WV<sub>3</sub>O<sub>8</sub> (tungsten vanadium oxide) (Immm)
functional: DFT (r2SCAN)
ΔE<sub>f</sub>: -2.6 eV/atom

intermetallic Fe<sub>6</sub>NiRh<sub>4</sub>Ga (Pmmm), double counting: fixed, bands: pbesol, kelvin: 600
functional: PBEsol+DMFT at 600 K with a fixed double counting
magnetic-ion character at the poorer band edge in DMFT, set to 0 if gapless or if a wide band determines the gap: 0.00 %
DMFT average long-lived local moment per Fe atom: 2.56 μB

Mg2HgS3 (Cmc21)
functional: DFT (r2SCAN)
calculated density: 4.05 g cm⁻³
energy relative to the most stable decomposition products: 29 meV per atom
atomisation energy per atom: 3.28 eV/atom

WV<sub>2</sub>C<sub>3</sub> (tungsten vanadium carbide) (Cm)
functional: DFT (PBEsol)
K<sub>0</sub>: 333 GPa